Computed values

Mo3Cu [Pm-3m] by PBEsol → lowest optical phonon at the zone centre (negative if imaginary) 194.8 cm⁻¹, mean linear thermal expansion coefficient at 300 K 7.023 10⁻⁶/K, mean Grüneisen parameter at 300 K 1.920, heat capacity at constant pressure at 300 K 96.12 J/(mol K), entropy at 298.15 K 122.64 J/(mol K)
cubic PdH [F-43m, cubic] by a learned potential, harmonic, on a structure that the potential relaxed and DFT didn't → ratio of the lowest phonon gap's upper edge to its lower (1 if there is no gap) by a learned potential 4.16, zero-point energy by a learned potential 102.4 meV per atom, vibrational entropy at 298 K by a learned potential 42.0 J/(mol K)
Ta3Sb [Pm-3n] by PBEsol → mean linear thermal expansion coefficient at 300 K 6.964 10⁻⁶/K, mean Grüneisen parameter at 300 K 1.906, heat capacity at constant pressure at 300 K 98.04 J/(mol K), entropy at 298.15 K 146.12 J/(mol K)
cubic ordered NaI0.25Br0.75 [Pm-3m, cubic] by PET-OMAD-S (machine-learned potential) → mean linear thermal expansion coefficient at 300 K 41.48 10⁻⁶/K, mean Grüneisen parameter at 300 K 1.673, heat capacity at constant pressure at 300 K 51.78 J/(mol K), entropy at 298.15 K 91.40 J/(mol K)
rhombohedral GdNiO3 [R-3c, rhombohedral] by PBEsol, harmonic → ratio of the lowest phonon gap's upper edge to its lower (1 if there is no gap) by PBEsol 1.06, zero-point energy by PBEsol 57.5 meV per atom, vibrational entropy at 298 K by PBEsol 114.5 J/(mol K)
rhombohedral Ba2AsH [R-3m, rhombohedral], temperature: 300 by PET-OMat, anharmonic (SCPH), at 300 K, on a structure that the potential relaxed and DFT didn't → volume at 300 K by SCPH in a learned potential 34.52 Å³ per atom, vibrational entropy at 300 K by SCPH in a learned potential 161.2 J/(mol K)
hexagonal Hf5NiSb3 [P63/mcm, hexagonal] by PET-OMat corrected by r2SCAN, by thermodynamic integration → melting point 1705 K, heat of fusion by a potential corrected by DFT 215.1 kJ/mol, change of volume on melting by a potential corrected by DFT 8.5 %
tetragonal CaAc2P2 [P4/nmm, tetragonal] by PBEsol, harmonic, at constant volume → harmonic heat capacity at 298 K by PBEsol 119.0 J/(mol K)
Ni3Tl2S2 [R-3m] by PET-OMat, quasi-harmonic to first order, at constant pressure (on a structure that the potential relaxed and DFT didn't) → heat capacity at constant pressure at 300 K by a learned potential 169.4 J/(mol K)
AlB2-type YB2, at p = 4 GPa by PBEsol → entropy at 298.15 K 44.79 J/(mol K)
hexagonal AlB2 [P6/mmm, hexagonal] by r2SCAN, harmonic → ratio of the lowest phonon gap's upper edge to its lower (1 if there is no gap) by r2SCAN 1, zero-point energy by r2SCAN 94.6 meV per atom, vibrational entropy at 298 K by r2SCAN 36.0 J/(mol K), harmonic heat capacity at 298 K by r2SCAN 47.1 J/(mol K); vs measured: standard entropy 34.73 J/(mol K) (298.15 K), heat capacity 43.64 J/(mol K) (AlB2 type)
tetragonal Ga2AsN [P-4m2, tetragonal] by PBEsol → lowest optical phonon at the zone centre (negative if imaginary) 104.6 cm⁻¹, mean linear thermal expansion coefficient at 300 K 6.563 10⁻⁶/K, thermal expansion coefficient across the c axis at 300 K 6.040 10⁻⁶/K, thermal expansion coefficient along the c axis at 300 K 7.610 10⁻⁶/K, mean Grüneisen parameter at 300 K 0.944, heat capacity at constant pressure at 300 K 86.88 J/(mol K)